Computed values

formula & symmetry & case & method & remark & lattice heat conductivity [W/(m K)] & isotopically pure lattice thermal conductivity [W/(m K)] & phonon thermal conductivity for a grain size of 100 nm [W/(m K)] & phononic thermal diffusivity [mm²/s] & isochoric heat capacity per unit volume [MJ/(m³ K)] & heat-capacity-weighted anharmonic linewidth-to-frequency ratio in percent \\
\hline
O$_{6}$RhScSr$_{3}$ & R$\bar{3}$c & at 600 K & r2SCAN & - & 3.5 & 3.5 & 3.0 & 1.2 & 2.89 & 3.2 \\
As$_{2}$Te$_{5}$ & C2/m & at 300 K & r²SCAN+rVV10 & metallic, and in good metals electrons carry most of the heat; the lattice part leaves out scattering by electrons, so may be too high & 1.4 & 1.4 & 1.2 & 1.1 & 1.30 & 2.4 \\